According to r2SCAN + spin-orbit coupling, conduction electrons in half-Heusler TiPtSn (remark: The undoped crystal's own electrons and holes change the coefficient by 10 μV/K or more up to 10¹⁸ per cm³ at 600 K and up to 10¹⁹ at 900 K, and the second set's often at heavier doping and lower temperature too. Those values hang on the gap, and on giving electrons and holes the same relaxation time) has a S (900 K, doping 1e+18 cm⁻³) of -71 μV/K, a S (900 K, doping 1e+19 cm⁻³) of -507 μV/K, a S (900 K, doping 1e+20 cm⁻³) of -424 μV/K and a S (900 K, doping 1e+21 cm⁻³) of -237 μV/K.

At the optB86b-vdW level, InGa7Se6S2 (P3m1) (under 2 GPa pressure) shows a calculated direct band gap of 0.832 eV.

At the r2SCAN level, Mg5Ag4 (P63/mcm) shows an imaginary part of the interband dielectric function at 0.5 eV of 129, an imaginary part of the interband dielectric function at 0.75 eV of 69, an imaginary part of the interband dielectric function at 1 eV of 55, an imaginary part of the interband dielectric function at 1.25 eV of 41, an imaginary part of the interband dielectric function at 1.5 eV of 29 and an imaginary part of the interband dielectric function at 2 eV of 14.

At the PET-OMat-S (machine-learned potential) level, WNi5Al4 (P4/mmm) shows a formation energy from the elements of -0.50 eV/atom.

At the r2SCAN level, Hf3Ni2RhGa3 (P-62m) shows an abs(CQ) for Ga of 14.9 MHz and a highest-frequency Ga NQR line of 7.46 MHz.

According to r2SCAN + spin-orbit coupling, holes in the valence band of InAlSb2 (R3m) (remark: The undoped crystal's own electrons and holes change the coefficient by 10 μV/K or more up to 10¹⁸ per cm³ at 900 K, and the second set's often at heavier doping and lower temperature too. Those values hang on the gap, and on giving electrons and holes the same relaxation time. r2SCAN usually makes a gap too narrow. HSE06 gives these bands a gap of 0.91 eV) has a maximum S²σ/τ at room temperature of 4.3 ×10¹⁰ W/(m K² s), a maximum S²σ/τ at 600 K of 15 ×10¹⁰ W/(m K² s) and a maximum S²σ/τ at 900 K of 28 ×10¹⁰ W/(m K² s).

At the r2SCAN level, Ti4Ni (I4/m) shows a density of 5.366 g cm⁻³, an average distance from each atom to its closest neighbor of 2.615 angstrom, a lattice parameter a of 7.116 angstrom, a c-axis length of 3.058 angstrom and an average distance from the Ni site to its 8 nearest neighbors of 2.615 angstrom.

According to PBEsol, zinc-blende aluminum monophosphide (F-43m) (uniaxial ε_[111] = +3.6%, ε⊥ = 0) has a frequency of the lowest Γ-point optical mode (negative values denote imaginary frequencies) of 407.1 cm⁻¹, a direction-averaged optical dielectric constant of 8.420, a mean long-wavelength refractive index of 2.902 and a ne − no of 0.047. In the lab, unstrained AlP (zinc-blende, F-43m) shows an electronic permittivity of 7.5. In the lab, unstrained AlP (zincblende, F-43m) shows a refractive index of 3 (at 500 nm).

According to r2SCAN, Na2TeO4 (Pbcn) (at 300 K) has a frequency ω at which the normalized cumulative κL of 100 nm grains reaches 50% of 83 cm⁻¹ and a frequency ω at which the normalized cumulative κL of 100 nm grains reaches 90% of 416 cm⁻¹.

According to r2SCAN+rVV10, NiPt2Te6 (C2/m) has a Drude plasma frequency of 2.85 eV, a Fermi velocity vF (rms) of 5.14 ×10⁵ m/s, a product of resistivity and mean free path of 32.6 ×10⁻¹⁶ Ω m², a lowest plasma frequency ωp of 2.54 eV, a maximum Drude plasma frequency of 3.11 eV and a ρλ along the most favorable axis of 28.9 ×10⁻¹⁶ Ω m².

At the G0W0@r2SCAN, with spin-orbit coupling where it matters, at 300 K level, Ba3In2O6 (I4/mmm) shows a G0W0 electron density-of-states effective mass of 0.37 mₑ.

At the SevenNet-0 (machine-learned potential) level, RbLiZnO2 (I-4m2) shows a volume per atom of 14.7 Å^3/atom.

According to r2SCAN, CoBiAs (P21/c) has a DOS(EF) of 0.10 per eV per atom.

At the DD-r2SCANH with spin-orbit coupling level, marcasite-type iron diselenide (Pnnm) shows an energy by which the lowest direct gap exceeds the band gap with the DD-r2SCANH functional of 0.46 eV.

At the r2SCAN+rVV10 level, a SrMg2Bi2(0001)/CuBS2(103) stack, fit 4 shows a W_sep of 0.841 J/m2, a shortest interfacial contact distance of 2.38 angstrom and an interface dipole of -0.556 eV.

According to r2SCAN, K7SrY2B15O30 (R32) has a number of 2p electrons per oxygen atom in filled states of 5.0 and a band center ε_2p − E_VBM of occupied O states of -2.44 eV.